According to DFT-r2SCAN, AgAlAu₂ (space group No. 194) has a cell volume (8 atoms) of 143.1 Å³.
According to DFT-r2SCAN, Ag₁₆AuGe₈Hg₇O₃₂ (space group No. 1) has a cell volume (64 atoms) of 945.9 Å³ and a volume per atom of 14.78 Å³.
At the DFT-PBEsol level, zirconium silicon selenide (space group No. 129) shows a cell volume (Z = 2) of 108.1 Å³.
According to PET-OMat-S (machine-learned potential), half-Heusler AuMgSn has a cell volume of 277.3 Å³ and a number of formula units Z of 4.